First-principles data

DFT-LDA run on ZrAgKF6 (P312), He(i)^{×}, 27 atoms/cell finished: calculated maximum gap around the Fermi energy = 3.203 eV, calculated highest occupied to lowest unoccupied eigenvalue gap = 3.203 eV
HSE run on ordered NaGaS0.5Se1.5 (C2) finished: calculated maximum gap around the Fermi energy = 3.087 eV, calculated highest occupied to lowest unoccupied eigenvalue gap = 3.087 eV
r2SCAN+rVV10 run on FeBaO6I (P312) (remark: not the ground state) finished: calculated maximum gap around the Fermi energy = 1.179 eV, calculated highest occupied to lowest unoccupied eigenvalue gap = 1.179 eV
HISS run on RuGdSr2O6 (P21/c) (remark: not the ground state) finished: calculated maximum gap around the Fermi energy = 3.245 eV, calculated highest occupied to lowest unoccupied eigenvalue gap = 3.245 eV, maximum atom-resolved spin moment = 6.912 Bohr magnetons
r²SCAN run on ZnLu2O4 (C2/m), Al(Zn), site fraction 1/4 finished: calculated maximum gap around the Fermi energy = 1.672 eV, calculated highest occupied to lowest unoccupied eigenvalue gap = 0.439 eV
GGA-PBEsol run on ordered Cd0.5Zn0.5S (Cm), v(Cd)^{×} (site 1 of 2), 32 atoms/cell (remark: doubtful: the moment doesn't fit the electron count, so bands are partly filled on this k-mesh) finished: calculated maximum gap around the Fermi energy = 1.491 eV, calculated highest occupied to lowest unoccupied eigenvalue gap = 0.000 eV
r²SCAN run on LaAuSTe (Pbcm), I substituting for S, 1 in 8 finished: calculated maximum gap around the Fermi energy = 1.019 eV, calculated highest occupied to lowest unoccupied eigenvalue gap = 0.000 eV